First-principles data

Calculations on P in Pm with r²SCAN and r²SCAN+rVV10 yield a highest polar longitudinal optical phonon frequency of 469 cm-1.

With r²SCAN+rVV10, we obtain for AgCl4CsK2 in Cmcm a conduction-band effective mass along a of 0.43 m_0, a me*[010] of 0.58 m_0 and an electron effective mass along c of 0.62 m_0.

Calculations on Ba2TeBr2 in P-3m1 with r²SCAN+rVV10 yield a valence-band separation Ev1 − Ev2 of 0.00 eV.

Calculations on iron germanium sulfide in Pnma with r2SCAN meta-GGA yield a stiffness coefficient c11 of 110 GPa, a stiffness coefficient c12 of 42.3 GPa, a stiffness coefficient c13 of 43.4 GPa, a stiffness coefficient c22 of 114 GPa, a stiffness coefficient c23 of 36.2 GPa and a stiffness coefficient c33 of 136 GPa.

Calculations on a neutral O vacancy in ZrGe2O6 in C2/c with r2SCAN meta-GGA yield a vacancy-induced Δμ_tot of 0.00 μ_B.

Calculations on GaMn2V2 in I4mm with r2SCAN meta-GGA yield a formation enthalpy of -0.26 eV per atom.

Calculations on ScGaO2 in R-3m with r2SCAN meta-GGA yield a formation enthalpy of -2.60 eV per atom.

Calculations on SrTbCuS3 in Cmcm with r2SCAN meta-GGA (remark: 4f levels left out) yield a ΔE_hull of 0.0 meV/atom and a ρ_calc of 5.13 g/cm3.